ThCuSi (No. 187); r2SCAN; volume of the unit cell: 60.57 Å³; number of atoms in the cell: 3
NaLaFeO4 (P4/nmm); r²SCAN+U; volume of the unit cell: 180.2 Å³; number of atoms in the cell: 14
Sn2Se (P63/mmc); optPBE-vdW; volume of the unit cell (Z = 2): 167.2 Å³
Pt<sub>3</sub>Ga (No. 140); MACE-MPA-0 (machine-learned potential); volume of the unit cell (16 atoms): 245.5 Å³; volume per atom: 15.34 Å³
Mn<sub>2</sub>RhCu<sub>3</sub> (No. 123); r2SCAN; volume of the unit cell (Z = 2): 153.2 Å³
Al<sub>5</sub>GaNP<sub>3</sub>As<sub>2</sub> (No. 6); GFN1-xTB (tight binding); volume of the unit cell: 240.2 Å³; number of atoms in the cell: 12
Sn<sub>3</sub>Te<sub>2</sub>Se (No. 155); PBEsol; volume of the unit cell (hexagonal axes): 524.2 Å³; number of formula units Z: 3
Li<sub>2</sub>Y (No. 227); PBEsol; volume of the unit cell (24 atoms): 551.5 Å³; volume per atom: 22.98 Å³
RhPt<sub>2</sub>Zn<sub>4</sub> (No. 139); r2SCAN; volume of the unit cell: 213.1 Å³; number of atoms in the cell: 14; volume per atom: 15.22 Å³
BaSrTa4O12 (P2/m); HSE06; volume of the unit cell (18 atoms): 245.2 Å³
InGa<sub>2</sub>N<sub>3</sub> (No. 156); HSE06; volume of the unit cell: 152.4 Å³; number of atoms in the cell: 12
WCu (No. 194); PBEsol; volume of the unit cell: 59.31 Å³; number of formula units Z: 2; volume per atom: 14.83 Å³